First-principles data

Compound  Space group  Method  Remark  Result
lead tin telluride (PbSn₃Te₄)  Cmmm  r²SCAN+SOC  The undoped crystal's own electrons and holes change the coefficient by 10 μV/K or more up to 10¹⁸ per cm³ at 300 K, up to 10¹⁹ at 600 K and up to 10²⁰ at 900 K, and the second set's often at heavier doping and lower temperature too. Those values hang on the gap, and on giving electrons and holes the same relaxation time. r2SCAN usually makes a gap too narrow. HSE06 gives these bands a gap of 0.05 eV  undoped conductivity over relaxation time (300 K) 0.98 ×10¹⁸ per Ω m s; undoped conductivity over relaxation time (600 K) 3.1 ×10¹⁸ per Ω m s; undoped conductivity over relaxation time (900 K) 7.4 ×10¹⁸ per Ω m s
Sr5Bi2O2  P4/mmm  HSE06+SOC  -  undoped conductivity over relaxation time (300 K) 4.5e-06 ×10¹⁸ per Ω m s; undoped conductivity over relaxation time (600 K) 0.0059 ×10¹⁸ per Ω m s; undoped conductivity over relaxation time (900 K) 0.084 ×10¹⁸ per Ω m s
La₂N₂Se  C2/c  r²SCAN+SOC  The undoped crystal's own electrons and holes change the coefficient by 10 μV/K or more up to 10¹⁹ per cm³ at 900 K, and the second set's often at heavier doping and lower temperature too. Those values hang on the gap, and on giving electrons and holes the same relaxation time. r2SCAN usually makes a gap too narrow. HSE06 gives these bands a gap of 1.28 eV  undoped conductivity over relaxation time (best conducting, 600 K) 0.0037 ×10¹⁸ per Ω m s; undoped conductivity over relaxation time (best conducting, 900 K) 0.13 ×10¹⁸ per Ω m s; undoped conductivity over relaxation time (second, 600 K) 0.0022 ×10¹⁸ per Ω m s; undoped conductivity over relaxation time (second, 900 K) 0.065 ×10¹⁸ per Ω m s; undoped conductivity over relaxation time (third, 600 K) 0.0010 ×10¹⁸ per Ω m s; undoped conductivity over relaxation time (third, 900 K) 0.029 ×10¹⁸ per Ω m s
barium strontium palladium oxide (BaSrPdO₃)  C2/m  r²SCAN+SOC  The undoped crystal's own electrons and holes change the coefficient by 10 μV/K or more up to 10¹⁹ per cm³ at 600 K and up to 10²⁰ at 900 K, and the second set's often at heavier doping and lower temperature too. Those values, of which some even have their sign reversed, hang on the gap, and on giving electrons and holes the same relaxation time. r2SCAN usually makes a gap too narrow. HSE06 gives these bands a gap of 2.01 eV  undoped conductivity over relaxation time (third, 300 K) 8.1e-06 ×10¹⁸ per Ω m s; undoped conductivity over relaxation time (third, 600 K) 0.0023 ×10¹⁸ per Ω m s; undoped conductivity over relaxation time (third, 900 K) 0.015 ×10¹⁸ per Ω m s
monoclinic Cu₂S₃Si  Cc  r²SCAN+SOC  -  undoped conductivity over relaxation time (best conducting, 900 K) 0.00064 ×10¹⁸ per Ω m s; undoped conductivity over relaxation time (second, 900 K) 0.00033 ×10¹⁸ per Ω m s; undoped conductivity over relaxation time (third, 900 K) 0.00024 ×10¹⁸ per Ω m s
lanthanum palladium phosphide (LaPdP)  P6₃/mmc  r²SCAN+SOC  The undoped crystal's own electrons and holes change the coefficient by 10 μV/K or more up to 10²⁰ per cm³ at 300 K, up to 10²¹ at 600 K and up to 10²¹ at 900 K, and the second set's often at heavier doping and lower temperature too. Those values, of which some even have their sign reversed, hang on the overlap, and on giving electrons and holes the same relaxation time. r2SCAN can close a real gap. HSE06 gives these bands no gap  undoped conductivity over relaxation time (300 K) 63 ×10¹⁸ per Ω m s; undoped conductivity over relaxation time (600 K) 65 ×10¹⁸ per Ω m s; undoped conductivity over relaxation time (900 K) 68 ×10¹⁸ per Ω m s
silver indium gallium telluride (AgInGa₄Te₈)  C2  HSE06+SOC  -  undoped conductivity over relaxation time (best conducting, 600 K) 0.0022 ×10¹⁸ per Ω m s; undoped conductivity over relaxation time (best conducting, 900 K) 0.053 ×10¹⁸ per Ω m s; undoped conductivity over relaxation time (second, 600 K) 0.0020 ×10¹⁸ per Ω m s; undoped conductivity over relaxation time (second, 900 K) 0.049 ×10¹⁸ per Ω m s; undoped conductivity over relaxation time (third, 600 K) 0.0017 ×10¹⁸ per Ω m s; undoped conductivity over relaxation time (third, 900 K) 0.041 ×10¹⁸ per Ω m s
strontium tin bismuth phosphide (Sr₂SnBiP)  P2₁/m  HSE06+SOC  -  undoped conductivity over relaxation time (300 K) 0.00056 ×10¹⁸ per Ω m s; undoped conductivity over relaxation time (600 K) 0.082 ×10¹⁸ per Ω m s; undoped conductivity over relaxation time (900 K) 0.55 ×10¹⁸ per Ω m s
Sr2ScTaS6  P21/c  r²SCAN+SOC  The undoped crystal's own electrons and holes change the coefficient by 10 μV/K or more up to 10¹⁸ per cm³ at 900 K, and the second set's often at heavier doping and lower temperature too. Those values hang on the gap, and on giving electrons and holes the same relaxation time. r2SCAN usually makes a gap too narrow. HSE06 gives these bands a gap of 1.62 eV  undoped conductivity over relaxation time (600 K) 9.2e-05 ×10¹⁸ per Ω m s; undoped conductivity over relaxation time (900 K) 0.0085 ×10¹⁸ per Ω m s
tungstenite (S₂W)  P6₃/mmc  r²SCAN+SOC  The undoped crystal's own electrons and holes change the coefficient by 10 μV/K or more up to 10¹⁸ per cm³ at 900 K, and the second set's often at heavier doping and lower temperature too. Those values hang on the gap, and on giving electrons and holes the same relaxation time. r2SCAN usually makes a gap too narrow. HSE06 gives these bands a gap of 1.51 eV  undoped conductivity over relaxation time (600 K) 0.00019 ×10¹⁸ per Ω m s; undoped conductivity over relaxation time (900 K) 0.012 ×10¹⁸ per Ω m s
aluminum telluride (Al₂Te₅)  C2/m  r²SCAN+SOC  The undoped crystal's own electrons and holes change the coefficient by 10 μV/K or more up to 10¹⁸ per cm³ at 900 K, and the second set's often at heavier doping and lower temperature too. Those values hang on the gap, and on giving electrons and holes the same relaxation time. r2SCAN usually makes a gap too narrow. HSE06 gives these bands a gap of 1.38 eV  undoped conductivity over relaxation time (600 K) 0.00011 ×10¹⁸ per Ω m s; undoped conductivity over relaxation time (900 K) 0.0080 ×10¹⁸ per Ω m s
DyNiSb  F-43m  DFT-HSE06  -  undoped conductivity over relaxation time (300 K) 0.00091 ×10¹⁸ per Ω m s; undoped conductivity over relaxation time (600 K) 0.18 ×10¹⁸ per Ω m s; undoped conductivity over relaxation time (900 K) 1.3 ×10¹⁸ per Ω m s